First-principles data

Q: What does r2SCAN+rVV10 give for rubidium magnesium scandium bromide (RbMgScBr₆) (P3̄1c, trigonal)?
A: The energy above hull is 28 meV/atom, the cohesive energy is 3.63 eV/atom and the density is 3.44 g/cm³.

Q: What does r2SCAN+rVV10 give for BaLaCl5 (C2/c)?
A: The energy above hull is 10 meV/atom, the cohesive energy is 4.79 eV/atom and the density is 3.97 g/cm³.

Task: estimate the r2SCAN result for CO₅Yb₂ (Cmcm, orthorhombic).
Answer: energy above hull 0.0 meV/atom, cohesive energy 6.01 eV/atom, density 7.83 g/cm³ and formation energy with spin-orbit coupling -2.802 eV/atom

Task: estimate the r2SCAN+rVV10 result for BBr₆P (Pnma, orthorhombic).
Answer: energy above hull 0.0 meV/atom, cohesive energy 2.86 eV/atom and density 3.72 g/cm³

Q: What does r2SCAN+rVV10 give for C₁₆H₁₄O₅ (P2₁, monoclinic)?
A: The energy above hull is 206 meV/atom, the cohesive energy is 5.15 eV/atom and the density is 1.40 g/cm³.

Task: estimate the r2SCAN+U result for Ba₂NpO₁₀P₂ (C2/m, monoclinic).
Answer: energy above hull 0.0 meV/atom and density 5.20 g/cm³

Q: What does r2SCAN+U give for lanthanum aluminum neptunium oxide (LaAlNpO₆) (P3̄1c, trigonal)?
A: The energy above hull is 46 meV/atom and the density is 6.64 g/cm³.

Task: estimate the r2SCAN+U result for Li3FeIn2O6 (C2/m).
Answer: energy above hull 38 meV/atom and density 5.38 g/cm³

Task: estimate the r2SCAN+rVV10 result for LaCuPBr (R-3m).
Answer: energy above hull 38 meV/atom, cohesive energy 4.73 eV/atom and density 5.38 g/cm³

Q: What does r2SCAN give for thallium cadmium fluoride (Tl₆CdF₈) (R3̄, rhombohedral)?
A: The energy above hull is 33 meV/atom, the cohesive energy is 3.35 eV/atom, the density is 7.76 g/cm³ and the formation energy with spin-orbit coupling is -1.906 eV/atom.

Q: What does r2SCAN+rVV10 give for Br₃ClNb (C2/m, monoclinic)?
A: The energy above hull is 14 meV/atom, the cohesive energy is 3.69 eV/atom and the density is 4.44 g/cm³.

Task: estimate the r2SCAN result for barium scandium oxide (Ba₂Sc₂O₅) (C2/c, monoclinic).
Answer: energy above hull 145 meV/atom, cohesive energy 6.22 eV/atom and density 4.66 g/cm³

Task: estimate the r2SCAN result for tetragonal barium dicarbide.
Answer: energy above hull 51 meV/atom, cohesive energy 5.84 eV/atom and density 3.86 g/cm³
Measurements on BaC2 (I4/mmm) find a density of 3.895 g/cm³ (tetragonal, X-ray).

Task: estimate the r2SCAN+rVV10 result for potassium cerium telluride (KCeTe₄) (P4/nbm, tetragonal).
Answer: energy above hull 8 meV/atom, cohesive energy 3.67 eV/atom and density 5.46 g/cm³

Q: What does r2SCAN+U give for hexagonal indium manganite (P6₃cm, hexagonal)?
A: The energy above hull is 0.0 meV/atom and the density is 6.25 g/cm³.

Task: estimate the r2SCAN+U result for actinium cobalt oxide (Ac₃CoO₆) (Cmc2₁, orthorhombic).
Answer: energy above hull 22 meV/atom, density 7.97 g/cm³ and formation energy with spin-orbit coupling -3.094 eV/atom

Task: estimate the r2SCAN result for lithium scandium aluminum sulfide (Li₂ScAlS₄) (Imma, orthorhombic).
Answer: energy above hull 65 meV/atom, cohesive energy 4.51 eV/atom and density 2.64 g/cm³

Task: estimate the r2SCAN result for SrMnSbF (P4/nmm).
Answer: energy above hull 0.0 meV/atom, cohesive energy 4.17 eV/atom, density 5.32 g/cm³ and formation energy with spin-orbit coupling -2.059 eV/atom

Task: estimate the r2SCAN+rVV10 result for potassium scandium uranium sulfide (K₃Sc₃US₈) (R3̄m, rhombohedral).
Answer: energy above hull 13 meV/atom, cohesive energy 5.06 eV/atom, density 3.34 g/cm³ and formation energy with spin-orbit coupling -1.994 eV/atom

Q: What does r2SCAN give for FNa₅O₁₆Si₄Tb₄ (I4̄, tetragonal) (remark: 4f levels left out)?
A: The energy above hull is 0.0 meV/atom and the density is 5.20 g/cm³.

Q: What does r2SCAN+rVV10 give for lithium strontium indium bromide (LiSrIn₂Br₅) (Cmc2₁, orthorhombic)?
A: The energy above hull is 41 meV/atom, the cohesive energy is 3.29 eV/atom and the density is 4.27 g/cm³.

Q: What does r2SCAN give for CoHC₅O₄ (C2/m, monoclinic)?
A: The energy above hull is 165 meV/atom, the cohesive energy is 5.84 eV/atom and the density is 2.80 g/cm³.

Task: estimate the r2SCAN+rVV10 result for Cl₅Cs₂FSi (I4mm, tetragonal).
Answer: energy above hull 9 meV/atom, cohesive energy 3.68 eV/atom and density 3.26 g/cm³

Q: What does r2SCAN+rVV10 give for C2H7GdO8S (P-1)?
A: The energy above hull is 31 meV/atom, the cohesive energy is 4.71 eV/atom and the density is 3.36 g/cm³.